Calculated properties

Formula, Space group, Theory, Conduction-band effective mass [mₑ]
AlLuLi₂O₄, #121, TASK, 0.49